Simulation summary

Crystal  Symmetry  Functional  Unit-cell volume [Å³]  Number of formula units Z  Volume per atom [Å³]
Li2SnF6  P-31m, no. 162  GGA-PBEsol  99.33  1  11.04